Simulation summary

- C₂H₁₄F₂Fe₂N₂O₁₀S₂ (#2): r2SCAN+U+rVV10 and HSE06 ω_LO,max 3634 1/cm
- silver platinum fluoride (Ag₃PtF₇) (#8): r²SCAN ω_LO,max 588 1/cm
- Ho₂O₂(CN₂) (#164): r²SCAN ω_LO,max 2233 1/cm
- barium calcium oxide (Ba₂CaO₃) (#164): r²SCAN ω_LO,max 464 1/cm
- C₄H₈ClLiO₂ (#19): r2SCAN and r2SCAN+rVV10 ω_LO,max 3117 1/cm
- lithium oxide (Li₂O₂) (#12): r²SCAN ω_LO,max 707 1/cm
- strontium calcium tin oxide (Sr₃CaSn₄O₁₂) (#6): r²SCAN ω_LO,max 745 1/cm
- platinum indium fluoride (PtInF₆) (#2): r2SCAN and HSE06 ω_LO,max 620 1/cm
- Nd₂OSeF₂ (#176): r²SCAN ω_LO,max 511 1/cm
- HfS3 (Cmcm): r2SCAN and r2SCAN+rVV10 ω_LO,max 526 1/cm
- barium magnesium phosphide (Ba₂Mg₂P₃) (#12): r2SCAN and r2SCAN+rVV10 ω_LO,max 371 1/cm
- FeSeS (#31): r²SCAN ω_LO,max 434 1/cm